Compound	Symmetry	Theory	Result
Mg8RuIr2	Immm	r²SCAN	Bader partial charge averaged over Mg sites 1.49 e; Bader partial charge averaged over Ru sites -4.14 e; Bader partial charge averaged over Ir sites -3.91 e
ordered TlBr0.8Cl0.2	Immm	r²SCAN+rVV10	Bader partial charge averaged over Tl sites 0.68 e; Bader partial charge averaged over Br sites -0.67 e; Bader partial charge averaged over Cl sites -0.73 e
Ni2PaCaP2	P-3m1	r²SCAN	Bader partial charge averaged over Ca sites 1.42 e; Bader partial charge averaged over Pa sites 1.73 e; Bader partial charge averaged over Ni sites -0.38 e; Bader partial charge averaged over P sites -1.20 e
Ga2CoF9	C2/m	r²SCAN+U	Bader partial charge averaged over Co sites 2.08 e; Bader partial charge averaged over Ga sites 2.27 e; Bader partial charge averaged over F sites -0.74 e
GaSeBr	Pmn21	r²SCAN+rVV10	Bader partial charge averaged over Ga sites 1.15 e; Bader partial charge averaged over Se sites -0.66 e; Bader partial charge averaged over Br sites -0.49 e
PbCa2SrS4	Imma	r²SCAN+rVV10	Bader partial charge averaged over Sr sites 1.52 e; Bader partial charge averaged over Ca sites 1.52 e; Bader partial charge averaged over Pb sites 1.05 e; Bader partial charge averaged over S sites -1.40 e
Cs2NiCrS4	Fddd	r²SCAN+rVV10	Bader partial charge averaged over Cs sites 0.82 e; Bader partial charge averaged over Ni sites 0.48 e; Bader partial charge averaged over Cr sites 1.28 e; Bader partial charge averaged over S sites -0.85 e
Zn16RhSc2	R3m	r²SCAN	Bader partial charge averaged over Sc sites 1.55 e; Bader partial charge averaged over Rh sites -0.86 e; Bader partial charge averaged over Zn sites -0.14 e
Sr5In5Si	P-6m2	r²SCAN	Bader partial charge averaged over Sr sites 1.28 e; Bader partial charge averaged over In sites -0.81 e; Bader partial charge averaged over Si sites -2.34 e
yavapaiite-type BaMoP2O8	-	r²SCAN+U	Bader partial charge averaged over Ba sites 1.72 e; Bader partial charge averaged over Mo sites 2.51 e; Bader partial charge averaged over P sites 3.88 e; Bader partial charge averaged over O sites -1.50 e
Ti2Gd2O7	Fd-3m	r²SCAN	Bader partial charge averaged over Gd sites 2.18 e; Bader partial charge averaged over Ti sites 2.38 e; Bader partial charge averaged over O sites -1.30 e
Ca4MgAl3	Pbcm	r²SCAN	Bader partial charge averaged over Ca sites 1.27 e; Bader partial charge averaged over Mg sites 0.73 e; Bader partial charge averaged over Al sites -1.93 e
inverse Heusler RhFe2Ge	-	r²SCAN	Bader partial charge averaged over Fe sites 0.34 e; Bader partial charge averaged over Rh sites -0.74 e; Bader partial charge averaged over Ge sites 0.06 e
BaMg2MnH8	P-3m1	r²SCAN	Bader partial charge averaged over Ba sites 1.49 e; Bader partial charge averaged over Mg sites 1.68 e; Bader partial charge averaged over Mn sites 0.43 e; Bader partial charge averaged over H sites -0.66 e
Zn9CaSr2	R-3m	r²SCAN	Bader partial charge averaged over Sr sites 1.24 e; Bader partial charge averaged over Ca sites 1.37 e; Bader partial charge averaged over Zn sites -0.43 e
Zn10AgY	Pmmm	r²SCAN	Bader partial charge averaged over Y sites 1.63 e; Bader partial charge averaged over Ag sites -0.05 e; Bader partial charge averaged over Zn sites -0.16 e
PbPd2La2	P4/mbm	r²SCAN	Bader partial charge averaged over La sites 1.46 e; Bader partial charge averaged over Pd sites -1.11 e; Bader partial charge averaged over Pb sites -0.71 e
Mo6AgSe4S4	P1	r²SCAN	Bader partial charge averaged over Ag sites 0.47 e; Bader partial charge averaged over Mo sites 0.96 e; Bader partial charge averaged over Se sites -0.67 e; Bader partial charge averaged over S sites -0.89 e
RhFeSi	P4/nmm	r²SCAN	Bader partial charge averaged over Fe sites 0.26 e; Bader partial charge averaged over Rh sites -0.64 e; Bader partial charge averaged over Si sites 0.37 e
CuDy2Ge4O12	P-1	r²SCAN+U	Bader partial charge averaged over Dy sites 2.27 e; Bader partial charge averaged over Cu sites 1.29 e; Bader partial charge averaged over Ge sites 2.49 e; Bader partial charge averaged over O sites -1.32 e
Co2Ir	Cmcm	r²SCAN	Bader partial charge averaged over Co sites 0.33 e; Bader partial charge averaged over Ir sites -0.65 e
KP7	Pbcm	r²SCAN+rVV10	Bader partial charge averaged over K sites 0.84 e; Bader partial charge averaged over P sites -0.12 e
LaAsOSe2	P4/nmm	r²SCAN+rVV10	Bader partial charge averaged over La sites 2.03 e; Bader partial charge averaged over As sites 0.63 e; Bader partial charge averaged over O sites -1.33 e; Bader partial charge averaged over Se sites -0.66 e
Cu2Pt3Rh	P4/mmm	r²SCAN	Bader partial charge averaged over Rh sites 0.24 e; Bader partial charge averaged over Pt sites -0.34 e; Bader partial charge averaged over Cu sites 0.40 e
RbAuCl4	C2/c	r²SCAN+rVV10	Bader partial charge averaged over Rb sites 0.88 e; Bader partial charge averaged over Au sites 0.83 e; Bader partial charge averaged over Cl sites -0.43 e
BaGa7	C2/m	r²SCAN	Bader partial charge averaged over Ba sites 1.27 e; Bader partial charge averaged over Ga sites -0.18 e
PdNbB	Cmcm	r²SCAN	Bader partial charge averaged over Nb sites 1.45 e; Bader partial charge averaged over Pd sites -0.60 e; Bader partial charge averaged over B sites -0.85 e
C2H9N4O4PS	P-1	r²SCAN+rVV10	Bader partial charge averaged over C sites 1.33 e; Bader partial charge averaged over H sites 0.54 e; Bader partial charge averaged over P sites 3.87 e; Bader partial charge averaged over O sites -1.51 e; Bader partial charge averaged over N sites -1.32 e; Bader partial charge averaged over S sites -0.06 e
CsSbTe2	P21/c	r²SCAN+rVV10	Bader partial charge averaged over Cs sites 0.78 e; Bader partial charge averaged over Sb sites 0.51 e; Bader partial charge averaged over Te sites -0.65 e
Ba3Au2Sb2	C2/m	r²SCAN+rVV10	Bader partial charge averaged over Ba sites 1.29 e; Bader partial charge averaged over Au sites -0.81 e; Bader partial charge averaged over Sb sites -1.12 e
CeRb2I6	P21/c	r²SCAN+rVV10	Bader partial charge averaged over Rb sites 0.84 e; Bader partial charge averaged over Ce sites 1.85 e; Bader partial charge averaged over I sites -0.59 e
Na4Pt3	P6/mmm	r²SCAN	Bader partial charge averaged over Na sites 0.76 e; Bader partial charge averaged over Pt sites -1.01 e